## α-zinc diphosphide (P43212)
r2SCAN+rVV10 results
volume of the unit cell (24 atoms): 466.6 Å³
volume per atom: 19.44 Å³